Calculated properties

Within HSE06, monoclinic CoGaO6Te (C2/c, monoclinic) is found to have a size of the largest magnetic moment inside any cobalt atomic sphere of 3.17 μB.

type-I clathrate Na4Si23 was studied in r2SCAN, where its E_f equals 0.01 eV atom⁻¹.

Within r2SCAN+rVV10, orthorhombic LuRbSTe2Zn (Cmcm, orthorhombic) is found to have a zinc 3d band centre (filled states only, valence band top at zero) of -7.12 eV, an electron occupation of the 5s subshell per tellurium atom of 1.8, a tellurium 5s band centre (filled states only, valence band top at zero) of -10.60 eV, an electron occupation of the 5p subshell per tellurium atom of 4.8, a tellurium 5p band centre (filled states only, valence band top at zero) of -1.93 eV and an electron occupation of the 3p subshell per sulfur atom of 5.0.

Within r2SCAN, Zr6SiTe2 (P-62m) is found to have a DOS at E_F with SOC of 0.78 per eV per atom.

Mg2Hf3Pt3 (P63/mcm) was studied in r2SCAN, where its Fermi-level density of states equals 0.54 per eV per atom.

Within r2SCAN+U+rVV10, β-CrI6Tl4 is found to have an electron occupation of the 6s subshell per thallium atom of 1.9, a thallium 6s band centre (filled states only, valence band top at zero) of -4.59 eV, an electron occupation of the 6p subshell per thallium atom of 1.0, an electron occupation of the 3d subshell per chromium atom of 4.7, a chromium 3d band centre (filled states only, valence band top at zero) of -1.76 eV and an electron occupation of the 5p subshell per iodine atom of 5.3.

Within r2SCAN, tetragonal Ga3Os(100) (P42/mnm, tetragonal) is found to have a surface energy of 1.66 J/m².

tetragonal La4PSe3 (I4/mmm, tetragonal) was studied in r2SCAN+rVV10, where its Fermi-level density of states equals 0.48 per eV per atom.

antimony selenide (100) contacted by tantalum phosphide (001) was studied in r2SCAN+rVV10 with HSE06 band edges (remark: this method failed a lab check: a barrier's change between two metals on one substrate), where its φ_Bn equals 0.80 eV and its φ_Bp equals 0.54 eV.

Within r2SCAN, orthorhombic C2Nb6Ni3V3 (Imm2, orthorhombic) is found to have a shortest Nb–C bond length of 2.15 Å, a shortest V–Ni bond length of 2.38 Å and a V–V nearest-neighbor distance of 2.53 Å.

Conduction electrons in rhombohedral Ag3S8SnY3 (R-3m, rhombohedral) was studied in r2SCAN + SOC (remark: The undoped crystal's own electrons and holes change the coefficient by 10 μV/K or more up to 10¹⁹ per cm³ at 600 K and up to 10¹⁹ at 900 K, and the second set's often at heavier doping and lower temperature too. Those values hang on the gap, and on giving electrons and holes the same relaxation time. r2SCAN usually makes a gap too narrow. HSE06 gives these bands a gap of 1.05 eV), where its thermopower at 900 K for a doping level of 1e+18 cm⁻³ equals -56 μV K⁻¹, its thermopower at 900 K for a doping level of 1e+19 cm⁻³ equals -173 μV K⁻¹, its thermopower at 900 K for a doping level of 1e+20 cm⁻³ equals -200 μV K⁻¹ and its thermopower at 900 K for a doping level of 1e+21 cm⁻³ equals -45 μV K⁻¹.

Within r2SCAN, tetragonal As2Ni9Zn (I4/mmm, tetragonal) is found to have an intraband plasma frequency of 2.63 eV, an RMS Fermi velocity of 2.28 ×10⁵ m/s, a product of electrical resistivity ρ and carrier mean free path λ of 19.1 ×10⁻¹⁶ Ω m², a minimum plasma energy ħω_p of 2.07 eV, a ħω_p (max) of 2.87 eV and a ρλ along the most favorable axis of 15.6 ×10⁻¹⁶ Ω m².

orthorhombic BaCO3 (Pmmn, orthorhombic) was studied in r2SCAN + SOC, where its valence-band spin-splitting energy equals 0.00 meV, its valence-band spin-splitting constant equals 0.00 eV Å, its conduction-band spin splitting Δ_c equals 0.00 meV and its linear spin-splitting coefficient of the conduction band equals 0.00 eV Å.

orthorhombic Cl3CsLi2 (Pbcn, orthorhombic) was studied in r2SCAN and r2SCAN+rVV10, where its ε_inf equals 2.52, its ionic contribution to the dielectric constant equals 3.51, its refractive index equals 1.59, its birefringence Δn equals 0.006, its R (below E_g) equals 0.052 and its electronic part of the polarisability (α_el) equals 12.2 Å³ per formula unit.

orthorhombic Ge5V6 (Ibam, orthorhombic) was studied in r2SCAN, where its total magnetic moment per atom equals 0.09 Bohr magnetons per atom.

Within r2SCAN, orthorhombic AlMg (Cmcm, orthorhombic) is found to have an Al quadrupolar coupling magnitude of 4.79 MHz and a max. NQR freq. (Al) of 1.41 MHz.

Within r2SCAN+rVV10, orthorhombic Bi2Ho5Pd (Pnma, orthorhombic) is found to have an electron occupation of the 6p subshell per bismuth atom of 3.7 and an occupied Bi 6p band center relative to the Fermi level of -3.18 eV.

Within r2SCAN, orthorhombic AgBa2Ni2 (Immm, orthorhombic) is found to have a bulk modulus of 28 GPa.

MnV2TeO7 (P-1) was studied in r2SCAN+U, where its electron occupation of the 3d subshell per manganese atom equals 5.1, its manganese 3d band centre (filled states only, valence band top at zero) equals -2.88 eV, its electron occupation of the 3d subshell per vanadium atom equals 3.0, its vanadium 3d band centre (filled states only, valence band top at zero) equals -3.56 eV, its electron occupation of the 5s subshell per tellurium atom equals 1.4 and its tellurium 5s band centre (filled states only, valence band top at zero) equals -9.64 eV.

2H-GdI2 was studied in r2SCAN+rVV10, where its largest sphere-integrated spin magnetic moment equals 7.41 μB.

Within r2SCAN, YTiNbO6 (P-31c) is found to have an electric field gradient V_zz at Nb of 4.03 ×10²¹ V/m², a Nb quadrupolar asymmetry parameter η_Q of 0.00, a Nb quadrupolar coupling magnitude of 31.2 MHz, a max. NQR freq. (Nb) of 5.20 MHz, an electric field gradient V_zz at O of 1.39 ×10²¹ V/m² and an O quadrupolar asymmetry parameter η_Q of 0.65.

Within r2SCAN+rVV10, melt-quenched amorphous Hf-Si-Al-O-N (cation ratio Hf:Si:Al = 66:21:13, N/(N+O) = 0.1) (remark: a learned potential made the glass; this method failed its lab check; its conductivities tend to be low) is found to have a κ_AF(600 K) of 0.903 W/m-K.

trigonal BiRb2SbSn2 (P3m1, trigonal) was studied in r2SCAN+rVV10, where its E_f equals -0.39 eV atom⁻¹.

rhombohedral HfS8Zr3 (R-3m, rhombohedral) was studied in r2SCAN+rVV10 and r2SCAN, where its wavenumber ν̃ of the most intense IR line equals 158 cm⁻¹, its intensity of the strongest infrared line equals 8209 km/mol, its total infrared intensity equals 9355 km/mol and its highest infrared-active longitudinal optical mode frequency equals 345 cm⁻¹.